Computed values

formula  symmetry  system  experimental value  method  result
rhombohedral AgNO3  R3c, rhombohedral  -  -  the Bethe-Salpeter equation (on r2SCAN's bands)  binding energy of the lowest singlet exciton by the Bethe-Salpeter equation 1.520 eV; height of the first bright exciton above the lowest singlet 464 meV; total oscillator strength of the first bright exciton 0.12 per nm³; best-polarised oscillator strength of the first bright exciton 0.2 per nm³; height of the lowest singlet exciton above the lowest triplet 331.6 meV
zircon-type LuVO4  I41/amd, tetragonal  P = 9 GPa  -  PBEsol  change in volume -5.229 %
zinc-blende BAs  -  under biaxial strain of +3% in the (001) plane  unstrained BAs (F-43m): smallest direct gap 4.12 eV (298 K, ellipsometry)  GW (G0W0 from PBE)  theoretical smallest direct gap 3.567 eV
TcBe2  P63/mmc  -  -  r²SCAN  volume 9.7 Å³/atom
tetragonal YLi2B2C  I4/mmm, tetragonal  -  -  r²SCAN  lowest optical phonon at the zone centre (negative if imaginary) 152.3 cm⁻¹
rhombohedral AgF (silver fluoride)  R-3m, rhombohedral  -  -  r²SCAN  magnetic moment 0.00 μB/atom
hexagonal HgMo3Se6 (mercury molybdenum selenide)  P-6m2, hexagonal  -  -  r2SCAN+rVV10  volume 21.4 Å³/atom
monoclinic Li2PtSe3 (lithium platinum selenide)  C2/m, monoclinic  -  -  r2SCAN+rVV10  density 6.53 g/cm³; energy above competing phases 89 meV/atom; cohesive energy 3.75 eV/atom